First-principles data

ScHfTaO6 in P42nm | PBEsol | heat of formation: -3.33 eV/atom
iridium disulphide in P-1 | r2SCAN+rVV10 | heat of formation: -0.42 eV/atom; vs experimental value: IrS2 (Pnma): formation enthalpy -138 kJ/mol
CaZn2N2 in P-3m1 | HSE06+D3 | heat of formation: -0.53 eV/atom
Mn3Zn2Ge5 in P3 | r2SCAN | heat of formation: -0.01 eV/atom
Mn2TaS4 in C2/m | r2SCAN (remark: doubtful: it relaxed to a cell whose proportions differ from the given one's by over 8%) | heat of formation: -1.04 eV/atom
NbSnTe4 in C2/m | rev-vdW-DF2 | heat of formation: -0.25 eV/atom
Zn2TiSe4 in I-42m | LDA (remark: doubtful: it includes the strain energy of another functional's geometry) | heat of formation: -0.68 eV/atom
RbCr3Se3 in P63/m | r2SCAN | heat of formation: -0.86 eV/atom
Ti2TaAl3 in Cmmm | PET-OMat-S (machine-learned potential) | heat of formation: -0.36 eV/atom
FePt3Be2 in P4/mmm | r2SCAN | heat of formation: -0.65 eV/atom
InAl3P2Bi2 in Amm2 | PET-OMat-S (machine-learned potential) | heat of formation: -0.11 eV/atom
LuWN3 in C2/m | r2SCAN | heat of formation: -1.16 eV/atom
Hf4CuGaC2 in P-6m2 | r2SCAN | heat of formation: -0.66 eV/atom
AlNb4Te4Se4 in F-43m | r2SCAN+rVV10 | heat of formation: -0.81 eV/atom
Ga4Al3P4As3 in R3m | PET-OMAD-S (machine-learned potential) | heat of formation: -0.41 eV/atom
Mg5Rh6As in Immm | r2SCAN | heat of formation: -0.58 eV/atom
Ti3Nb2Ru5 in P4/mmm | r2SCAN | heat of formation: -0.61 eV/atom
CaHfBi in P4/nmm | r2SCAN+rVV10 | heat of formation: -0.59 eV/atom
RhPdGe2 in Pmc21 | r2SCAN | heat of formation: -0.51 eV/atom
monocalcium gallate in Fd-3m | r2SCAN | heat of formation: -2.37 eV/atom
Ti3Zn2Al2 in Immm | r2SCAN | heat of formation: -0.33 eV/atom
triiron tetraselenide in C2/m | PET-OMat-S (machine-learned potential) | heat of formation: -0.22 eV/atom; vs experimental value: formation enthalpy -0.3142 eV/atom
In2GePo in I-42d | r2SCAN+rVV10 | heat of formation: -0.12 eV/atom
FeNiRh4S8 in F-43m | MS2 (remark: doubtful: it includes the strain energy of another functional's geometry) | heat of formation: -0.43 eV/atom